Calculated properties

According to GGA-PBE, YAl4N5 (R-3m, no. 166) has a volume of the conventional unit cell (hexagonal axes) of 289.8 Å³, a number of formula units Z of 3 and a volume per atom of 9.661 Å³. At the PET-OMat-S (machine-learned potential) level, monoclinic Bi2Pd shows a volume of the conventional unit cell of 314.8 Å³, a number of formula units Z of 4 and a volume per atom of 26.24 Å³. At the r2SCAN meta-GGA level, NaEuTi2O6 (Pmc21, no. 26) shows a volume of the conventional unit cell of 224.6 Å³ and a number of atoms in the cell of 20. According to r2SCAN meta-GGA, ordered HgS0.375Se0.5Te0.125 (P4/mmm, no. 123) has a volume of the conventional unit cell of 377.0 Å³, a number of atoms in the cell of 16 and a volume per atom of 23.56 Å³. According to DFT-LDA, WCo2Ni (I4/mmm, no. 139) has a volume of the conventional unit cell of 88.27 Å³ and a number of formula units Z of 2. At the MS1 level, Fe2GaC (P63/mmc, no. 194) (remark: not the ground state) shows a volume of the conventional unit cell (8 atoms) of 84.29 Å³ and a volume per atom of 10.54 Å³. At the r2SCAN meta-GGA level, MgAgIn (P-62m, no. 189) shows a volume of the conventional unit cell of 182.9 Å³ and a number of atoms in the cell of 9. At the r2SCAN-L level, Zr3Zn (Pmmm) shows a volume of the conventional unit cell of 82.84 Å³ and a number of formula units Z of 1. According to MS-PBEl, ordered TaW0.5Mo2.5 (I4/mmm, no. 139) has a volume of the conventional unit cell (16 atoms) of 257.1 Å³. At the PET-MAD-S 1.6 (machine-learned potential) level, Nb4ZnSnC2 (P-6m2, no. 187) shows a volume of the conventional unit cell (8 atoms) of 120.8 Å³ and a volume per atom of 15.09 Å³. According to CHGNet 0.3.0 (machine-learned potential), In3AlSbAs3 (P3m1) has a volume of the conventional unit cell of 233.8 Å³, a number of atoms in the cell of 8 and a volume per atom of 29.23 Å³. At the r2SCAN meta-GGA level, SrCo12B6 (R-3m, no. 166) shows a volume of the conventional unit cell (hexagonal axes) of 571.1 Å³ and a number of atoms in the cell of 57.